First-principles data

## C13H12Cl2O6Zn (space group P-1)
r2SCAN+rVV10 results
cell volume V (Z = 2): 720.1 Å³

## TaNbC2 (space group C2/m)
PET-OMat-S (machine-learned potential) results
cell volume V: 181.3 Å³
number of formula units Z: 4